Simulation summary

piemontite (Ca2MnAl2Si3O13H), (1 0 0) facet, Ca-terminated, with O, O and O beneath, from the bulk band edges; hybrid DFT (HSE06); VBM depth below vacuum: 6.21 eV